Calculated properties

- La2Au3GaAl4 (P-4m2): r2SCAN meta-GGA plasma frequency along the a axis 5.4 eV, c-axis plasma frequency 3.3 eV
- ErNiAl4 (Cmcm): r2SCAN meta-GGA plasma frequency along the a axis 5.3 eV, plasma energy ħω_p in the b direction 2.9 eV, c-axis plasma frequency 4.8 eV
- FeCo2Ge2 (Pmma): GGA-PBEsol majority-spin plasma energy 2.6 eV, majority-spin electronic density of states N_↑(E_F) 0.42 per eV per atom, electron-phonon coupling strength in the majority-spin channel 0.34, electron–phonon transport coupling constant λ_tr for majority-spin carriers 0.28, plasma frequency of the minority-spin carriers 2.3 eV, minority-spin density of states at the Fermi level 0.46 per eV per atom
- TaMoN (P4/nmm): PBEsol with spin–orbit coupling plasma frequency along the a axis 6.6 eV, c-axis plasma frequency 2.2 eV
- Nb2C (P-3m1): r2SCAN meta-GGA plasma frequency 3.1 eV, Fermi-surface rms of the electron group velocity 0.47 ×10⁶ m/s, Allen–Dynes logarithmically averaged phonon energy 22 meV, α²F(ω)/ω-weighted RMS phonon energy 34 meV, EPC constant λ × second moment of the phonon energy ⟨ω²⟩ 240 meV², median phonon energy weighted by α²F(ω)/ω 22 meV
- GdNiAl (P-62m): GGA-PBEsol majority-spin plasma energy 2.5 eV, majority-spin electronic density of states N_↑(E_F) 0.40 per eV per atom, electron-phonon coupling strength in the majority-spin channel 0.53, electron–phonon transport coupling constant λ_tr for majority-spin carriers 0.54, plasma frequency of the minority-spin carriers 2.1 eV, minority-spin density of states at the Fermi level 0.40 per eV per atom
- LaPdIn2 (Cmcm): r2SCAN meta-GGA plasma frequency 3.3 eV, Fermi-surface rms of the electron group velocity 0.34 ×10⁶ m/s, Allen–Dynes logarithmically averaged phonon energy 8.5 meV, α²F(ω)/ω-weighted RMS phonon energy 10 meV, EPC constant λ × second moment of the phonon energy ⟨ω²⟩ 80 meV², median phonon energy weighted by α²F(ω)/ω 8.8 meV
- LuFe4B (P6/mmm): GGA-PBEsol majority-spin plasma energy 2.9 eV, majority-spin electronic density of states N_↑(E_F) 0.34 per eV per atom, electron-phonon coupling strength in the majority-spin channel 0.32, electron–phonon transport coupling constant λ_tr for majority-spin carriers 0.32, plasma frequency of the minority-spin carriers 1.9 eV, minority-spin density of states at the Fermi level 0.50 per eV per atom
- IrGe (Pnma): PBEsol with spin–orbit coupling plasma frequency along the a axis 3.3 eV, plasma energy ħω_p in the b direction 5.8 eV, c-axis plasma frequency 4.1 eV
- Y2RuIrIn (Imm2): PBEsol with spin–orbit coupling plasma frequency along the a axis 3.0 eV, plasma energy ħω_p in the b direction 3.0 eV, c-axis plasma frequency 2.9 eV
- DyPtSi (Pnma): r2SCAN meta-GGA plasma frequency 4.2 eV, Fermi-surface rms of the electron group velocity 0.55 ×10⁶ m/s, Allen–Dynes logarithmically averaged phonon energy 13 meV, α²F(ω)/ω-weighted RMS phonon energy 17 meV, EPC constant λ × second moment of the phonon energy ⟨ω²⟩ 150 meV², median phonon energy weighted by α²F(ω)/ω 12 meV
- Y6MgAl5 (Cmmm): r2SCAN meta-GGA plasma frequency 3.0 eV, Fermi-surface rms of the electron group velocity 0.47 ×10⁶ m/s, sum of the spin-up and spin-down DOS at the Fermi energy 0.36 per eV per atom, EPC constant λ 0.19, electron-phonon coupling parameter for transport 0.21, phonon energy ħω where cumulative λ_tr(ω) reaches λ_tr/2 15 meV
- Mg3PtAu2 (P4/mmm): r2SCAN meta-GGA plasma frequency 7.7 eV, Fermi-surface rms of the electron group velocity 1.16 ×10⁶ m/s, sum of the spin-up and spin-down DOS at the Fermi energy 0.28 per eV per atom, EPC constant λ 0.33, electron-phonon coupling parameter for transport 0.37, phonon energy ħω where cumulative λ_tr(ω) reaches λ_tr/2 7.3 meV
- PrRh3C (Pm-3m): r2SCAN meta-GGA plasma frequency 2.7 eV, Fermi-surface rms of the electron group velocity 0.54 ×10⁶ m/s, sum of the spin-up and spin-down DOS at the Fermi energy 0.14 per eV per atom, EPC constant λ 0.25, electron-phonon coupling parameter for transport 0.18, phonon energy ħω where cumulative λ_tr(ω) reaches λ_tr/2 16 meV
- TmZn12 (I4/mmm): r2SCAN meta-GGA plasma frequency along the a axis 5.2 eV, c-axis plasma frequency 7.3 eV
- Hf2Ni (I4/mcm): PBEsol with spin–orbit coupling plasma frequency 1.6 eV, Fermi-surface rms of the electron group velocity 0.16 ×10⁶ m/s, sum of the spin-up and spin-down DOS at the Fermi energy 0.67 per eV per atom, EPC constant λ 0.44, electron-phonon coupling parameter for transport 0.43, phonon energy ħω where cumulative λ_tr(ω) reaches λ_tr/2 11 meV